Computed values

[PBEsol with the coupling to phonons] LiCuH3 [Pm-3m, no. 221]: γ = 2.12 mJ/(mol K²)
[PBEsol with the coupling to phonons] strontium digallide [P6/mmm, no. 191]: γ = 4.34 mJ/(mol K²)
[PBEsol with the coupling to phonons] Ti2NH [P3m1, no. 156]: γ = 2.92 mJ/(mol K²)
[PBEsol with the coupling to phonons] IST [Immm, no. 71]: γ = 5.82 mJ/(mol K²)
[PBEsol with the coupling to phonons] Ti3NbAu2C2 [P3m1, no. 156]: γ = 25.97 mJ/(mol K²)
[PBEsol with the coupling to phonons] TlPb6S7 [R-3]: γ = 15.75 mJ/(mol K²)
[PBEsol with the coupling to phonons] BaLaIn2 [Cmmm, no. 65]: γ = 11.16 mJ/(mol K²)
[PBEsol with the coupling to phonons] Zr2Ga [I4/mcm, no. 140]: γ = 9.22 mJ/(mol K²)
[PBEsol with the coupling to phonons] Pb3InTe4 [Pm-3m, no. 221]: γ = 13.72 mJ/(mol K²)
[PBEsol with the coupling to phonons] perovskite CaPdH3: γ = 1.98 mJ/(mol K²)
[PBEsol with the coupling to phonons] BaCd2 [Imma, no. 74]: γ = 3.89 mJ/(mol K²)
[PBEsol with the coupling to phonons] RaSrHg [I4mm, no. 107]: γ = 8.93 mJ/(mol K²)
[PBEsol with the coupling to phonons] TiCuAl2 [P4/mmm, no. 123]: γ = 5.23 mJ/(mol K²)
[PBEsol with the coupling to phonons] BaSrAu2Sb2 [P-6m2]: γ = 3.72 mJ/(mol K²)
[PBEsol with the coupling to phonons] CaAcRuIr3 [R3m, no. 160]: γ = 31.58 mJ/(mol K²)
[PBEsol with the coupling to phonons] LaPtSn [P-62m, no. 189]: γ = 2.17 mJ/(mol K²)